{"formula": "ordered Sc0.75Al0.25N", "sg": "#221", "xc": "r2SCAN", "unit-cell volume (8 atoms) [Å³]": 86.43}
{"formula": "Ca2FeAgO6", "sg": "#148", "xc": "PBEsol", "unit-cell volume (hexagonal axes) [Å³]": 337.4, "number of atoms in the cell": 30}
{"formula": "Sc2Pd2Ga", "sg": "Immm", "xc": "r2SCAN", "unit-cell volume (10 atoms) [Å³]": 180.8}
{"formula": "AuSbTe2", "sg": "#38", "xc": "PBEsol", "unit-cell volume (8 atoms) [Å³]": 209.3, "volume per atom [Å³]": 26.16}
{"formula": "hexagonal CdTe", "xc": "PBE", "unit-cell volume (Z = 2) [Å³]": 145.1}
{"formula": "Mg3ZnO4", "sg": "Pm-3m", "xc": "SevenNet-l3i5 (machine-learned potential)", "unit-cell volume (8 atoms) [Å³]": 78.33, "volume per atom [Å³]": 9.791}
{"formula": "BiMg2O2(PO4)", "sg": "#62", "xc": "r2SCAN", "unit-cell volume (40 atoms) [Å³]": 491.2}
{"formula": "Sc3Pd3Al2", "sg": "#193", "xc": "r2SCAN", "unit-cell volume (16 atoms) [Å³]": 281.6}
{"formula": "Ti4Zn2O", "sg": "#12", "xc": "r2SCAN", "unit-cell volume [Å³]": 198.2, "number of atoms in the cell": 14, "volume per atom [Å³]": 14.16}
{"formula": "WOsC", "sg": "P63mc", "xc": "r2SCAN", "unit-cell volume [Å³]": 70.56, "number of formula units Z": 2, "volume per atom [Å³]": 11.76}
{"formula": "HfSnSe4", "sg": "#10", "xc": "optB88-vdW", "unit-cell volume (Z = 1) [Å³]": 160.4}
{"formula": "Ga3B2NSb4", "sg": "#160", "xc": "PET-MAD-S 1.6 (machine-learned potential)", "unit-cell volume (hexagonal axes, Z = 3) [Å³]": 619.4}